CsTm2Cu3Se5 (space group Cmcm)
functional: r²SCAN
mean energy of the filled selenium 4p states measured from the valence band edge: -3.22 eV

Cu4NiSi2S7 (space group P1)
functional: r²SCAN
mean energy of the filled sulfur 3p states measured from the valence band edge: -4.54 eV

orthorhombic CeSI (space group No. 61)
functional: r2SCAN+rVV10
mean energy of the filled iodine 5p states measured from the valence band edge: -2.94 eV

tetragonal EuRbBr3 (space group No. 140)
functional: r2SCAN+rVV10
mean energy of the filled bromine 4p states measured from the valence band edge: -4.69 eV

BaAg2SiSe3S (space group P1)
functional: r2SCAN+rVV10
mean energy of the filled selenium 4p states measured from the valence band edge: -3.57 eV
S 3p electron count per atom (filled states): 4.9
mean energy of the filled sulfur 3p states measured from the valence band edge: -3.99 eV

RbBeUS4 (space group P21/m)
functional: r²SCAN
mean energy of the filled sulfur 3p states measured from the valence band edge: -2.38 eV

triclinic RbSbSeS (space group No. 2)
functional: r2SCAN+rVV10
mean energy of the filled selenium 4p states measured from the valence band edge: -1.69 eV
S 3p electron count per atom (filled states): 4.8
mean energy of the filled sulfur 3p states measured from the valence band edge: -2.02 eV

orthorhombic PaBrCl4 (space group No. 58)
functional: r2SCAN+rVV10
mean energy of the filled chlorine 3p states measured from the valence band edge: -1.23 eV

KAcSe4 (space group P4/nbm)
functional: r2SCAN+rVV10
mean energy of the filled selenium 4p states measured from the valence band edge: -2.62 eV

monoclinic VInHgCl6 (space group No. 5)
functional: r2SCAN+U+rVV10
mean energy of the filled vanadium 3d states measured from the valence band edge: -2.60 eV
Cl 3p electron count per atom (filled states): 5.4
mean energy of the filled chlorine 3p states measured from the valence band edge: -3.26 eV

orthorhombic LuLiK2Sb2 (space group No. 72)
functional: r2SCAN+rVV10
mean energy of the filled antimony 5s states measured from the valence band edge: -8.22 eV
Sb 5p electron count per atom (filled states): 4.4
mean energy of the filled antimony 5p states measured from the valence band edge: -1.27 eV

orthorhombic AlMnRbTe3 (space group No. 63)
functional: r2SCAN+rVV10
mean energy of the filled tellurium 5s states measured from the valence band edge: -11.33 eV
Te 5p electron count per atom (filled states): 4.8
mean energy of the filled tellurium 5p states measured from the valence band edge: -2.76 eV

hexagonal NpRbS2 (space group No. 194)
functional: r2SCAN+rVV10
mean energy of the filled sulfur 3p states measured from the valence band edge: -3.29 eV

rhombohedral Bi2AgSbS6 (space group No. 146)
functional: r2SCAN+rVV10
mean energy of the filled antimony 5s states measured from the valence band edge: -10.45 eV
Sb 5p electron count per atom (filled states): 2.5
S 3p electron count per atom (filled states): 4.7
mean energy of the filled sulfur 3p states measured from the valence band edge: -2.50 eV

rhombohedral PbAg6Cl8 (space group No. 148)
functional: r²SCAN
mean energy of the filled chlorine 3p states measured from the valence band edge: -2.80 eV

La6FeGe2S14 (space group P3)
functional: r²SCAN
mean energy of the filled germanium 4s states measured from the valence band edge: -10.85 eV
Ge 4p electron count per atom (filled states): 2.1
S 3p electron count per atom (filled states): 4.7
mean energy of the filled sulfur 3p states measured from the valence band edge: -3.01 eV

triclinic Zn2HgTl2I6 (space group No. 2)
functional: r2SCAN+rVV10
mean energy of the filled zinc 3d states measured from the valence band edge: -6.41 eV
I 5p electron count per atom (filled states): 5.4
mean energy of the filled iodine 5p states measured from the valence band edge: -1.64 eV

monoclinic CoPbCs2Br6 (space group No. 12)
functional: r2SCAN+U+rVV10
mean energy of the filled cobalt 3d states measured from the valence band edge: -3.67 eV
Br 4p electron count per atom (filled states): 5.6
mean energy of the filled bromine 4p states measured from the valence band edge: -1.72 eV

tetragonal TlRb4Cl5 (space group No. 87)
functional: r2SCAN+rVV10
mean energy of the filled chlorine 3p states measured from the valence band edge: -1.43 eV

orthorhombic Cd3Gd2Ba4S10 (space group No. 36)
functional: r2SCAN+rVV10
mean energy of the filled cadmium 4d states measured from the valence band edge: -7.76 eV
S 3p electron count per atom (filled states): 5.2
mean energy of the filled sulfur 3p states measured from the valence band edge: -1.60 eV

orthorhombic Ag8GeS6 (space group No. 31)
functional: r²SCAN
mean energy of the filled sulfur 3p states measured from the valence band edge: -3.22 eV

UBr2Cl (space group Cmcm)
functional: r2SCAN+rVV10
mean energy of the filled chlorine 3p states measured from the valence band edge: -4.79 eV

monoclinic BiLa2K3S6 (space group No. 12)
functional: r2SCAN+rVV10
mean energy of the filled bismuth 6s states measured from the valence band edge: -9.24 eV
Bi 6p electron count per atom (filled states): 2.1
S 3p electron count per atom (filled states): 4.9
mean energy of the filled sulfur 3p states measured from the valence band edge: -1.16 eV

monoclinic UK2Br2Cl4 (space group No. 12)
functional: r2SCAN+U
mean energy of the filled bromine 4p states measured from the valence band edge: -1.65 eV
Cl 3p electron count per atom (filled states): 5.4
mean energy of the filled chlorine 3p states measured from the valence band edge: -2.54 eV